* AgKS$_{2}$SeZr (space group P2$_{1}$/m, no. 11): r2SCAN meta-GGA mean electron effective mass 0.98 electron masses
* KSb (space group P2$_{1}$/c, no. 14), missing antimony atom, 4e site (0.32, 0.6, 0.29): r2SCAN+rVV10 with HSE06 band edges (remark: further charges may be stable) transition level above valence band (+1/-1) 0.75 eV, transition level below conduction band (+1/-1) 0.48 eV
* SiV$_{5}$ (space group Cmmm, no. 65), under biaxial strain of +1% in the (001) plane: r2SCAN meta-GGA lattice constant a 4.120 Å, lattice constant b 12.41 Å, lattice constant c 3.090 Å, density 5.944 g/cm³, mean distance to the nearest neighbour 2.546 Å, shortest distance from Si to its first shell of neighbours 2.575 Å
* CaSn$_{3}$ (space group Pm$\bar{3}$m, no. 221): r2SCAN meta-GGA bulk modulus 50 GPa
* H$_{6}$I$_{2}$MnN$_{2}$ (space group C2/m, no. 12): r2SCAN+U+rVV10 shifted to the HSE06 gap refractive index at 589 nm (at 6° from a) 1.85, refractive index at 589 nm (along b) 1.97, refractive index at 589 nm (nearly perpendicular to the ab plane) 1.99
* CsCuGd$_{2}$S$_{4}$ (space group Cmcm, no. 63): r2SCAN+rVV10 shifted to the HSE06 gap calculated onset above band gap 0.87 eV, onset of direct absorption at 10 per μm 3.30 eV, direct absorption at 589 nm 0.56 per μm, efficiency of an ideal solar cell 0.5 μm thick by direct absorption 12.2 %
* BiF$_{4}$Li (space group I4$_{1}$/a, no. 88), electrons in the conduction band: HSE06 with spin–orbit coupling Seebeck coefficient at 300 K (doping 1e+18 per cm³) -763 μV/K, Seebeck coefficient at 300 K (doping 1e+19 per cm³) -564 μV/K, Seebeck coefficient at 300 K (doping 1e+20 per cm³) -366 μV/K, Seebeck coefficient at 300 K (doping 1e+21 per cm³) -170 μV/K
* MgPdSn (space group Pnma, no. 62): r2SCAN meta-GGA mean Bader charge (Mg) 1.58 e, mean Bader charge (Pd) -1.22 e, mean Bader charge (Sn) -0.36 e
* TiW$_{7}$ (space group R$\bar{3}$m, no. 166): r2SCAN meta-GGA absorption of a small sphere in water (400 to 700 nm) 12 μm²/μm³, absorption of a small sphere in water (700 to 1350 nm) 4.1 μm²/μm³
* La3GaSe6 (space group Cmc21): DD-RSH-CAM with spin-orbit coupling calculated band gap 2.78 eV
* orthorhombic BaSi2 (space group Pnma): diffusion Monte Carlo on cohesion (with LDA's fixed nodes, against r2SCAN) correction by diffusion Monte Carlo to the cohesive energy -0.18 eV per atom
* C$_{10}$H$_{13}$NO$_{4}$ (space group P$\bar{1}$, no. 2): r2SCAN+rVV10 electron density of states mass 8.1 m_e, effective density of conduction states at 300 K 5.7e+20 per cm³, distance to the next conduction band 0.00 eV, hole mass 23 m_e, hole density of states mass 10 m_e, effective density of valence states at 300 K 8.3e+20 per cm³
* Al$_{2}$As$_{4}$Sr$_{3}$ (space group C2/c, no. 15), under biaxial strain of +0.75% in the (100) plane: r2SCAN meta-GGA static dielectric constant 15.9
* AsGaO$_{2}$S (space group P4mm, no. 99): vdW-DF2 lowest optical phonon at the zone centre (negative if imaginary) -181.5 cm⁻¹
* TiSiTe6 (space group C2/m): r2SCAN+rVV10 field gradient Vzz (Ti) -5.05 ×10²¹ V/m², field gradient's asymmetry (Ti) 0.02, quadrupole coupling size (Ti) 30.2 MHz, highest NQR line (Ti) 6.46 MHz, field gradient Vzz (Si) -5.00 ×10²¹ V/m², field gradient's asymmetry (Si) 0.07
* BaSnO2 (space group P21/c), holes: HSE06 with spin–orbit coupling highest power factor over relaxation time (300 K) 7.7 ×10¹⁰ W/(m K² s), highest power factor over relaxation time (600 K) 18 ×10¹⁰ W/(m K² s), highest power factor over relaxation time (900 K) 28 ×10¹⁰ W/(m K² s)